{"formula": "ZrPtSe₄", "sg": "No. 10", "xc": "PET-MAD-S 1.6+D3(BJ) (machine-learned potential)", "cell volume V [Å³]": 139.7, "number of formula units Z": 1}
{"formula": "V₈Ir", "sg": "No. 139", "xc": "MACE-MPA-0 (machine-learned potential)", "cell volume V (18 atoms) [Å³]": 242.5}
{"formula": "KTlBeI₄", "sg": "No. 11", "xc": "r2SCAN+rVV10", "volume of the unit cell [Å³]": 518.3, "number of formula units Z": 2}
{"formula": "L12 ScPt3", "sg": "Pm-3m", "xc": "LDA", "unit cell volume (4 atoms) [Å³]": 60.32, "volume per atom [Å³]": 15.08}
{"formula": "MgPtSn", "sg": "No. 189", "xc": "r2SCAN+D3(BJ)", "unit-cell volume (Z = 3) [Å³]": 169.2, "volume per atom [Å³]": 18.80}
{"formula": "Rb2CeYSe4", "sg": "P2/m", "xc": "r2SCAN+rVV10", "volume of the conventional unit cell (8 atoms) [Å³]": 252.3}
{"formula": "B3 zinc oxide", "xc": "r2SCAN", "unit cell volume (Z = 4) [Å³]": 94.72}
{"formula": "Ta₃Si₃CGe₅", "sg": "No. 156", "xc": "LDA", "unit-cell volume (Z = 1) [Å³]": 230.0}
{"formula": "ZnAlON", "sg": "No. 26", "xc": "r2SCAN", "conventional cell volume [Å³]": 88.24, "number of atoms in the cell": 8}
{"formula": "BaPaMoO6", "sg": "P-31c", "xc": "r2SCAN", "unit cell volume [Å³]": 304.9, "number of formula units Z": 2}
{"formula": "Ba2PtCu", "sg": "R3m", "xc": "HSE06", "cell volume V (hexagonal axes, 12 atoms) [Å³]": 454.3}
{"formula": "α-Sn", "sg": "Fd-3m", "xc": "MACE-MPA-0 (machine-learned potential)", "cell volume [Å³]": 286.4, "number of atoms in the cell": 8}
{"formula": "Mg₃W₄(OH)S₈Cl₅", "sg": "No. 143", "xc": "r2SCAN", "volume of the unit cell (Z = 1) [Å³]": 446.2}
{"formula": "Ba₂Zn", "sg": "No. 139", "xc": "PBEsol", "volume of the conventional unit cell [Å³]": 241.1, "number of formula units Z": 2}
{"formula": "CrPdNi₄", "sg": "No. 216", "xc": "HSE06", "remark": "not the ground state", "unit cell volume [Å³]": 301.5, "number of atoms in the cell": 24}
{"formula": "Na₂MgCoF₆", "sg": "No. 146", "xc": "r2SCAN", "unit cell volume (hexagonal axes, 30 atoms) [Å³]": 350.5}
{"formula": "Ba₃U₂VS₉", "sg": "No. 164", "xc": "r2SCAN+rVV10", "volume of the unit cell [Å³]": 382.5, "number of formula units Z": 1}
{"formula": "H₂Mn₂O₃", "sg": "No. 164", "xc": "sX-LDA", "remark": "not the ground state", "unit cell volume (Z = 1) [Å³]": 65.06}
{"formula": "CaAu3Al2", "sg": "P6/mmm", "xc": "PBEsol", "cell volume [Å³]": 114.8, "number of atoms in the cell": 6, "volume per atom [Å³]": 19.14}
{"formula": "Hf₃Pd₂Sn₃", "sg": "No. 189", "xc": "PET-MAD-S 1.6 (machine-learned potential)", "unit cell volume [Å³]": 162.6, "number of formula units Z": 1}
{"formula": "AgCd₄P₃", "sg": "No. 123", "xc": "r2SCAN", "cell volume V [Å³]": 217.7, "number of formula units Z": 1}
{"formula": "Ag2BeGeSe4", "sg": "I-4", "xc": "r2SCAN", "cell volume V (Z = 2) [Å³]": 368.2}
{"formula": "NiGa₂P₃", "sg": "No. 8", "xc": "SCAN", "unit cell volume [Å³]": 446.0, "number of atoms in the cell": 24}
{"formula": "Li₄TeO₅", "sg": "No. 2", "xc": "r2SCANh", "unit cell volume (20 atoms) [Å³]": 180.4}
{"formula": "AgBi₂TaO₄(TeO₃)₂", "sg": "No. 2", "xc": "HSE06", "volume of the unit cell [Å³]": 237.9, "number of atoms in the cell": 16, "volume per atom [Å³]": 14.87}
{"formula": "WMoSe₃Te", "sg": "No. 31", "xc": "PBE+D3(BJ)", "unit cell volume [Å³]": 250.1, "number of formula units Z": 2}
{"formula": "Rb₂Te₂O₇", "sg": "No. 55", "xc": "r2SCAN", "cell volume (22 atoms) [Å³]": 339.5}
{"formula": "SrClI", "sg": "No. 12", "xc": "BEEF-vdW", "cell volume V (12 atoms) [Å³]": 469.4}
{"formula": "InAl₇N₅P₃", "sg": "No. 6", "xc": "AM05", "conventional cell volume (16 atoms) [Å³]": 228.1}
{"formula": "inverse spinel zinc orthostannate", "sg": "No. 74", "xc": "r2SCAN", "cell volume [Å³]": 326.2, "number of formula units Z": 4, "volume per atom [Å³]": 11.65}
{"formula": "Ag11CuSn4", "sg": "Amm2", "xc": "PBE", "unit-cell volume [Å³]": 609.6, "number of formula units Z": 2}
{"formula": "AgAuSn", "sg": "F-43m", "xc": "SCAN", "cell volume V [Å³]": 262.1, "number of atoms in the cell": 12, "volume per atom [Å³]": 21.84}